formula  symmetry  case  method  remark  result
KNaS3  #36  -  r2SCAN+rVV10  -  first-neighbor distance r(S–S) 2.09 angstrom; distance between the nearest sodium and sulfur atoms 2.84 angstrom; distance between the nearest potassium and sulfur atoms 3.20 angstrom
Cs2Cu2F6Ni  #12  -  HSE06  -  calculated band gap Eg 3.27 eV
NaAm(CO3)2  Pmc21  -  r²SCAN  -  modulus of the Am atomic spin moment with SO coupling 5.39 μB
Ge5Se6  C2/m  -  r²SCAN  has imaginary modes; without LO-TO splitting  highest Γ-point phonon frequency 211 cm^-1
O6TcTi2  #10  -  r²SCAN  -  crystallographic density Dx 5.02 g cm⁻³; cohesive energy per atom 6.39 eV per atom
NbPt4  Imma  -  r²SCAN  -  density of states at the Fermi level 0.38 per eV per atom
Os (0001) [P63/mmc] on HfS2 (0001) [P-3m1]  -  -  r2SCAN+rVV10  -  minimum distance across the interface d_min 2.39 angstrom; interface dipole 0.22 eV
CuSc3Si2Zn3  #189  -  r²SCAN  -  stiffness coefficient c11 192 GPa; stiffness coefficient c12 50.6 GPa; stiffness coefficient c13 71.7 GPa; stiffness coefficient c33 194 GPa; stiffness coefficient c44 98.3 GPa
4M-yttrium fluoroselenide  -  -  HSE06  -  calculated Eg^dir 3.05 eV; calculated electronic band gap Eg with SOC included 2.99 eV
TiAl (101) [P4/mmm] contact to Bi2MgO6 (101) [P42/mnm]  -  -  r2SCAN+rVV10 with HSE06 band edges  this method failed a lab check: a barrier's change between two metals on one substrate  n-SBH -1.11 eV; p-SBH 2.18 eV
Hg2SnSiAs4  I-4  +1% biaxial strain in the (001) plane  PET-MAD-S 1.6 (machine-learned potential)  without LO-TO splitting  highest Γ-point phonon frequency 353 cm^-1
Cd2CsGe2Rb3  #6  -  HSE06  -  calculated band gap Eg 0.56 eV
C18H30N12NiO8S6  P-1  -  r2SCAN+rVV10  -  distance between the nearest carbon and sulfur atoms 1.70 angstrom; distance between the nearest nickel and nitrogen atoms 1.89 angstrom
Pd5PtZn4  P4/mmm  -  r²SCAN  -  ħω_p (intraband, unscreened) 6.13 eV; plasmonic FOM (−Re ε/Im ε) at 633 nm 0.56; solar absorptivity of the opaque material 32 %; T_vis of a 10 nm film 31 %; width of the hyperbolic region 0.00 eV; mean imaginary dielectric constant ε₂ due to interband transitions at wavelengths of 800 to 2500 nm 34
InLa2N3  #62  -  r²SCAN  -  modulus of rigidity (G) 61 GPa; Young modulus 157 GPa
BeBi4CdSn2  #82  -  r²SCAN  -  E_form 0.12 eV per atom